{"compound": "Cr4Fe2O15", "space_group": "P1", "system": "(110) slab", "method": "r²SCAN+U+rVV10", "remark": "perhaps lowered by a distortion", "specific surface energy [J m-2]": 0.42}
{"compound": "V2ZnSe4", "space_group": "I41/amd", "method": "r2SCAN meta-GGA", "remark": "metallic, and in good metals electrons carry most of the heat", "Pugh ratio (K/G)": 2.49, "longitudinal elastic wave velocity (vl) [km s⁻¹]": 4.56, "sound velocity vT (shear mode) [km s⁻¹]": 2.33, "mean sound velocity vm [km s⁻¹]": 2.61, "Debye temperature [K]": 281, "minimum lattice thermal conductivity κ_min [W/mK]": 0.67}
{"compound": "CuPd12Mg3", "space_group": "P4/mmm", "method": "r2SCAN meta-GGA", "volume [Å^3/atom]": 14.9}
{"compound": "BaSrIn2N2", "space_group": "Imma", "method": "SCAN+rVV10", "computed band gap [eV]": 0.00}
{"compound": "Mn5GeB2", "space_group": "I4/mcm", "system": "(110) surface, ending in half a plane of B over 2 Mn", "method": "r2SCAN meta-GGA", "E_vac − EF [eV]": 4.39}
{"compound": "TiK3NaS4", "space_group": "P-43m", "system": "same cell size and shape as NaAg3TiS4", "method": "GGA-PBEsol", "computed direct gap Eg,dir [eV]": 1.216}
{"compound": "AgIr2Cd3", "space_group": "P4/mmm", "method": "HSE06 hybrid DFT", "lowest q = 0 optical phonon frequency ν_opt (minus sign if imaginary) [cm-1]": 75.05}
{"compound": "TeS", "space_group": "P1", "system": "-1% isotropic strain within the (001) plane", "method": "optPBE-vdW", "volume [Å^3/atom]": 29.5}
{"compound": "MgHgCd2S4", "space_group": "I-42m", "method": "r²SCAN+rVV10 and r²SCAN", "electron polaron coupling constant α": 0.773, "polaronic binding energy of a conduction electron [meV]": 24, "m*_pol (electron) [m₀]": 0.21, "αh": 1.74, "h⁺ polaron binding energy [meV]": 54, "average LO phonon energy [meV]": 30}
{"compound": "UGaInBr6", "space_group": "P-31c", "method": "r²SCAN+U", "effective hole mass parallel to the ab plane [m₀]": 0.71, "hole mass parallel to the c-axis [m₀]": 1.5}
{"compound": "PtFe2", "space_group": "Fd-3m", "method": "r2SCAN meta-GGA", "Fe–Fe nearest-neighbor distance [Å]": 2.40, "shortest Fe–Pt bond length [Å]": 2.81}
{"compound": "Te3Se", "space_group": "C2/m", "system": "(001) slab", "method": "r²SCAN+rVV10", "specific surface energy [J m-2]": 0.25}